DFT results

Formula  Space group  Functional  B<sub>0</sub> [GPa]
La2Pt8Ge  Amm2  r²SCAN  172
Hf<sub>2</sub>BiYO<sub>8</sub>  P1, #1  r²SCAN  143
Ir4Pt6Ni2CuAu3  P1  MACE-MPA-0 (machine-learned potential)  224
SnGaIn<sub>2</sub>Ba  Imm2, #44  r²SCAN  42